GaAl4P5 in I-4 / r2SCAN / ΔHf: -0.70 eV/atom
monoclinic Sr3Al2Sb4 in C2/m, no. 12 / r2SCAN+rVV10 / ΔHf: -0.84 eV/atom